Simulation summary

Ge₂Te₃ (space group P3̄1m) | r²SCAN+rVV10 | unit cell volume: 336.0 Å³ | number of formula units Z: 2 | volume per atom: 33.60 Å³
AgAuCuVTe4 (space group P222) | OFR2 | unit cell volume (Z = 1): 226.6 Å³